Calculated properties

Q: What does r²SCAN give for BaSb$_{2}$B$_{2}$O$_{7}$ in R32?
A: The root-mean-square displacement of Ba along one axis at 298 K is 0.108 Å, the root-mean-square displacement of Sb along one axis at 298 K is 0.084 Å, the root-mean-square displacement of B along one axis at 298 K is 0.084 Å and the root-mean-square displacement of O along one axis at 298 K is 0.112 Å.

Q: What does r²SCAN+rVV10 give for RbSnSe2S in P-1?
A: The root-mean-square displacement of Rb along one axis at 298 K is 0.192 Å, the root-mean-square displacement of Sn along one axis at 298 K is 0.136 Å, the root-mean-square displacement of Se along one axis at 298 K is 0.161 Å and the root-mean-square displacement of S along one axis at 298 K is 0.149 Å.

Task: estimate the r²SCAN result for Ca$_{2}$P$_{2}$Se$_{6}$ in P2$_{1}$/c.
Answer: root-mean-square displacement of Ca along one axis at 298 K 0.134 Å, root-mean-square displacement of P along one axis at 298 K 0.099 Å and root-mean-square displacement of Se along one axis at 298 K 0.118 Å

Q: What does r²SCAN give for GaAlP$_{2}$ in R3m?
A: The root-mean-square displacement of Ga along one axis at 298 K is 0.084 Å, the root-mean-square displacement of Al along one axis at 298 K is 0.084 Å and the root-mean-square displacement of P along one axis at 298 K is 0.079 Å.

Task: estimate the r²SCAN result for Na2GeO3 in Cmc21.
Answer: root-mean-square displacement of Na along one axis at 298 K 0.112 Å, root-mean-square displacement of Ge along one axis at 298 K 0.079 Å and root-mean-square displacement of O along one axis at 298 K 0.103 Å

Task: estimate the r²SCAN result for BiPtAlO$_{6}$ in P$\bar{3}$1c.
Answer: root-mean-square displacement of Bi along one axis at 298 K 0.052 Å, root-mean-square displacement of Pt along one axis at 298 K 0.048 Å, root-mean-square displacement of Al along one axis at 298 K 0.061 Å and root-mean-square displacement of O along one axis at 298 K 0.073 Å

Q: What does r²SCAN give for GeB$_{3}$ in Imma?
A: The root-mean-square displacement of Ge along one axis at 298 K is 0.064 Å and the root-mean-square displacement of B along one axis at 298 K is 0.061 Å.

Task: estimate the r²SCAN+rVV10 result for ThP2S6 in P42/m.
Answer: root-mean-square displacement of Th along one axis at 298 K 0.112 Å, root-mean-square displacement of P along one axis at 298 K 0.118 Å and root-mean-square displacement of S along one axis at 298 K 0.141 Å

Task: estimate the r²SCAN result for SrAg$_{2}$SnF$_{8}$ in P2/m.
Answer: root-mean-square displacement of Ag along one axis at 298 K 0.143 Å, root-mean-square displacement of Sr along one axis at 298 K 0.114 Å, root-mean-square displacement of Sn along one axis at 298 K 0.110 Å and root-mean-square displacement of F along one axis at 298 K 0.143 Å

Task: estimate the r²SCAN result for bazirite (BaZrSi$_{3}$O$_{9}$).
Answer: root-mean-square displacement of Ba along one axis at 298 K 0.111 Å, root-mean-square displacement of Zr along one axis at 298 K 0.069 Å, root-mean-square displacement of Si along one axis at 298 K 0.069 Å and root-mean-square displacement of O along one axis at 298 K 0.096 Å

Task: estimate the r²SCAN result for Li$_{6}$WN$_{4}$ in P4$_{2}$/nmc.
Answer: root-mean-square displacement of Li along one axis at 298 K 0.100 Å, root-mean-square displacement of W along one axis at 298 K 0.054 Å and root-mean-square displacement of N along one axis at 298 K 0.075 Å

Task: estimate the r²SCAN result for rock-salt SrO.
Answer: root-mean-square displacement of Sr along one axis at 298 K 0.077 Å and root-mean-square displacement of O along one axis at 298 K 0.087 Å

Q: What does r²SCAN+rVV10 give for Dy(OH)2Cl in P21/m?
A: The root-mean-square displacement of Dy along one axis at 298 K is 0.082 Å, the root-mean-square displacement of O along one axis at 298 K is 0.090 Å, the root-mean-square displacement of H along one axis at 298 K is 0.163 Å and the root-mean-square displacement of Cl along one axis at 298 K is 0.108 Å.

Q: What does r²SCAN give for Au$_{3}$ScO$_{6}$ in P$\bar{1}$?
A: The root-mean-square displacement of Au along one axis at 298 K is 0.069 Å, the root-mean-square displacement of Sc along one axis at 298 K is 0.079 Å and the root-mean-square displacement of O along one axis at 298 K is 0.098 Å.

Task: estimate the r²SCAN result for ScFe$_{4}$P$_{2}$ in P4$_{2}$/mnm.
Answer: root-mean-square displacement of Sc along one axis at 298 K 0.080 Å, root-mean-square displacement of Fe along one axis at 298 K 0.083 Å and root-mean-square displacement of P along one axis at 298 K 0.082 Å

Task: estimate the r²SCAN result for VFeRuAl in F$\bar{4}$3m.
Answer: root-mean-square displacement of V along one axis at 298 K 0.056 Å, root-mean-square displacement of Fe along one axis at 298 K 0.055 Å, root-mean-square displacement of Ru along one axis at 298 K 0.049 Å and root-mean-square displacement of Al along one axis at 298 K 0.060 Å